DFT results

1. CoPuF6 [R-3]: r2SCAN+U electric field gradient V_zz at Co 9.21 ×10²¹ V/m², η_Q(Co) 0.00, modulus of the cobalt nuclear quadrupole coupling e²Qq/h 93.6 MHz, highest-frequency Co NQR line 20.0 MHz, electric field gradient V_zz at F 6.78 ×10²¹ V/m², η_Q(F) 0.20
2. 15R-ZnS: GW (G0W0 from r2SCAN) calculated band gap 3.75 eV; vs observed: ZnS (β, F-43m): band gap = 3.6 eV (0 K)
3. LaGaO3/BaTiO3 on BaTiO3(001): a dielectric-dependent hybrid + SOC (remark: this method failed a lab check: barrier for electrons) conduction band offset E_c(second layer) − E_c(first layer) -1.926 eV
4. Zr3Ti2NbNi9 [Cm, #8]: r2SCAN meta-GGA crystal density 7.890 g/cc, nearest-neighbor distance averaged over all atoms 2.499 Å, lattice parameter along the a axis 8.448 Å, unit-cell parameter b 11.19 Å, c-axis lattice parameter 6.041 Å, β (conventional cell) 133.1 degrees
5. LaYSc2O6 [P4_2mc, #105]: r2SCAN meta-GGA formation enthalpy -3.82 eV/atom
6. La3Y13O24 [C2], electrons: r2SCAN + SOC thermopower at 600 K for a doping level of 1e+18 cm⁻³ -526 uV/K, thermopower at 600 K for a doping level of 1e+19 cm⁻³ -329 uV/K, thermopower at 600 K for a doping level of 1e+20 cm⁻³ -148 uV/K, thermopower at 600 K for a doping level of 1e+21 cm⁻³ -9 uV/K
7. Ti6BAs2 [P-62m, #189]: MACE-MPA-0 (machine-learned potential) frequency of the lowest Γ-point optical mode (negative values denote imaginary frequencies) 144.0 cm^-1
8. LaPdAg2 [Cmcm, #63]: r2SCAN meta-GGA imaginary part of the interband dielectric function at 3 eV 10, imaginary part of the interband dielectric function at 5 eV 6.7
9. NaCSO3Cl3·H2O [P2_1/c, #14]: r2SCAN+rVV10 compression modulus 18 GPa
10. Eu3Pd2Sn2 [Pbcm, #57]: r2SCAN meta-GGA formation enthalpy -0.85 eV/atom
11. I222 Ag2BaSnSe4(001) grown on Pnma calcium manganite (010): r2SCAN+rVV10 work of interfacial separation 1.00 J/m^2, shortest interatomic distance across the interface 2.39 Å, interface dipole -1.22 eV
12. LaB6 [Pm-3m]: r2SCAN meta-GGA 11 component of the elastic stiffness tensor in Voigt notation 493 GPa, 12 component of the elastic stiffness tensor in Voigt notation 24.6 GPa, 44 component of the elastic stiffness tensor in Voigt notation 97.9 GPa; vs observed: C11 = 474 GPa (single crystal, 200 K, ultrasonic), C12 = 18.2 GPa (single crystal, 300 K, sound velocity), C44 = 90.1 GPa (single crystal, 300 K, sound velocity)